Calculated properties

## HfZr2TiN4 (Pmm2, #25)
DFT-PBEsol results
cell volume: 88.79 Å³
number of formula units Z: 1
volume per atom: 11.10 Å³

## Pt2TeSSe2 (C2/m, #12)
r2SCAN+D3(BJ) results
cell volume: 530.4 Å³
number of formula units Z: 4

## Cu2HgSnTe4 (Fmm2, #42)
DFT (r2SCAN) results
cell volume (Z = 4): 970.2 Å³

## PbTaNbV2O11 (R3m, #160)
DFT (r2SCAN) results
cell volume (hexagonal axes): 730.6 Å³
number of formula units Z: 3

## AgCu4NiIn2 (Pm, #6)
DFT-PBEsol results
cell volume: 113.0 Å³
number of formula units Z: 1

## Ta3Ru (P4/mmm)
HISS results
cell volume (Z = 1): 66.77 Å³

## CsKWF6 (I-4m2)
PET-MAD-S 1.6 (machine-learned potential) results
cell volume (18 atoms): 340.6 Å³

## Ca2MnGe2 (P4/mbm, #127)
DFT-PBE results
cell volume: 221.4 Å³
number of formula units Z: 2
volume per atom: 22.14 Å³

## NaMnP (P4/nmm, #129)
r2SCAN+rVV10 results
cell volume (6 atoms): 110.6 Å³

## RbBC4N4 (I41/a, #88)
DFT (r2SCAN) results
cell volume: 741.2 Å³
number of atoms in the cell: 40

## Ta5W (P4/mmm, #123)
EAM (force field) results
cell volume (6 atoms): 105.4 Å³
volume per atom: 17.57 Å³

## Ta5Al (Cmmm, #65)
DFT (r2SCAN) results
cell volume: 211.7 Å³
number of atoms in the cell: 12

## YScInN3 (Imm2, #44)
DFT-PBEsol results
cell volume (12 atoms): 152.2 Å³

## Mg2InN (P63/mmc)
hybrid DFT (HSE06) results
cell volume: 136.9 Å³
number of atoms in the cell: 8

## rock-salt PbSe (Fm-3m)
WC results
cell volume (Z = 4): 231.4 Å³

## BN (Fmm2, #42)
rev-vdW-DF2 results
cell volume (Z = 4): 71.58 Å³
volume per atom: 8.948 Å³

## PdAuAgBi (R-3m, #166)
PET-MAD-S 1.6 (machine-learned potential) results
cell volume (hexagonal axes, 24 atoms): 464.0 Å³
volume per atom: 19.34 Å³

## Al4N3P (Pmm2, #25)
DFT-PBEsol results
cell volume: 98.87 Å³
number of atoms in the cell: 8
volume per atom: 12.36 Å³

## willemite-II Si3N4
AM05 results
cell volume (Z = 4): 271.0 Å³
volume per atom: 9.677 Å³

## Cs2Cu2Cd2Se3S (Cm, #8)
PET-OMAD-S (machine-learned potential) results
cell volume: 556.8 Å³
number of atoms in the cell: 20

## Cd4PbTe5 (R-3m, #166)
DFT (r2SCAN) results
cell volume (hexagonal axes): 879.6 Å³
number of formula units Z: 3

## NaLa2Lu3 (P-3m1, #164)
DFT (r2SCAN) results
cell volume (6 atoms): 198.3 Å³

## OsSi (Pm-3m, #221)
DFT-PBE results
cell volume: 25.90 Å³
number of formula units Z: 1

## MgAl2S4 (Cccm, #66)
DFT (r2SCAN) results
cell volume (28 atoms): 567.0 Å³

## NaSr2AcTe2Se2 (P2/m, #10)
DFT (r2SCAN) results
cell volume (Z = 1): 271.0 Å³

## MgGa2SiO6 (R3, #146)
r2SCAN+D3(BJ) results
cell volume (hexagonal axes): 272.6 Å³
number of atoms in the cell: 30
volume per atom: 9.086 Å³

## Cs7GdO4S (R3)
DFT-PBE results
cell volume (hexagonal axes, 39 atoms): 1463 Å³

## Ca2HfSnO6 (Amm2, #38)
SevenNet-0 (machine-learned potential) results
cell volume: 277.6 Å³
number of atoms in the cell: 20
volume per atom: 13.88 Å³

## CuAuSn (I4/mmm, #139)
DFT-PBEsol results
cell volume: 212.8 Å³
number of formula units Z: 4

## Cs2MgI2Br2 (I4/mmm, #139)
r2SCAN+rVV10 results
cell volume (14 atoms): 548.7 Å³

## LaTi2Si2N (I4/mmm, #139)
SevenNet-l3i5 (machine-learned potential) results
cell volume (Z = 2): 209.3 Å³

## SrCa3Co2Ag2N2 (Fmmm, #69)
DFT-PBEsol results
cell volume (40 atoms): 729.3 Å³